compound; space group; theory; average self-force constant of Cd [N/m]; average self-force constant of C [N/m]; average self-force constant of N [N/m]
CdCN2; R-3m; DFT-r2SCAN; 111; 846; 477